Calculated properties

LiCoC4O4 (space group P-43m); DFT (r2SCAN); energy above hull (E_hull): 338 meV per atom; cohesive energy (E_coh): 5.66 eV per atom; calculated density: 1.72 g/cm³
KPaO2Se (space group P4mm); DFT (r2SCAN); energy above hull (E_hull): 62 meV per atom; cohesive energy (E_coh): 5.88 eV per atom; calculated density: 5.95 g/cm³; ΔE_f with SOC: -2.810 eV per atom
NaZn2AlSe4 (space group I-42m); r2SCAN+rVV10; energy above hull (E_hull): 55 meV per atom; cohesive energy (E_coh): 3.35 eV per atom; calculated density: 4.26 g/cm³
BaSrMgSbAs (space group Cmc21); r2SCAN+rVV10; energy above hull (E_hull): 80 meV per atom; cohesive energy (E_coh): 3.52 eV per atom; calculated density: 4.46 g/cm³; ΔE_f with SOC: -1.155 eV per atom
K2MnGeCl6 (space group P-1); r2SCAN+U+rVV10; energy above hull (E_hull): 43 meV per atom; calculated density: 2.70 g/cm³
C13H8ClNO4 (space group Cc); r2SCAN+rVV10; energy above hull (E_hull): 400 meV per atom; cohesive energy (E_coh): 5.20 eV per atom; calculated density: 1.57 g/cm³
FeTi5(PO4)6 (space group P1); r2SCAN+U; energy above hull (E_hull): 54 meV per atom; calculated density: 3.25 g/cm³
KBaGaTe3 (space group Cmcm); r2SCAN+rVV10; energy above hull (E_hull): 75 meV per atom; cohesive energy (E_coh): 3.47 eV per atom; calculated density: 4.56 g/cm³; ΔE_f with SOC: -1.184 eV per atom
Tl2PtBr2Cl4 (space group I4/mmm); r2SCAN+rVV10; energy above hull (E_hull): 3 meV per atom; cohesive energy (E_coh): 3.04 eV per atom; calculated density: 6.26 g/cm³; ΔE_f with SOC: -0.883 eV per atom
LiAgPdCl6 (space group P42nm); DFT (r2SCAN); energy above hull (E_hull): 37 meV per atom; cohesive energy (E_coh): 2.72 eV per atom; calculated density: 3.59 g/cm³
Mg6NiMnO8 (space group P4/mmm); r2SCAN+U; energy above hull (E_hull): 20 meV per atom; calculated density: 4.22 g/cm³
CsKPbO3 (space group C2/c); DFT (r2SCAN); energy above hull (E_hull): 0.0 meV per atom; cohesive energy (E_coh): 3.53 eV per atom; calculated density: 5.71 g/cm³; ΔE_f with SOC: -1.347 eV per atom
RbMnRhCl6 (space group P312); r2SCAN+U+rVV10; energy above hull (E_hull): 36 meV per atom; calculated density: 3.01 g/cm³
K4NiO4 (space group P42/nmc); r2SCAN+U; energy above hull (E_hull): 67 meV per atom; calculated density: 2.92 g/cm³
Na6MgS4 (space group P63mc); DFT (r2SCAN); energy above hull (E_hull): 0.0 meV per atom; cohesive energy (E_coh): 3.17 eV per atom; calculated density: 1.98 g/cm³
K2CuGeBr5 (space group Cmc21); r2SCAN+rVV10; energy above hull (E_hull): 22 meV per atom; cohesive energy (E_coh): 3.09 eV per atom; calculated density: 3.97 g/cm³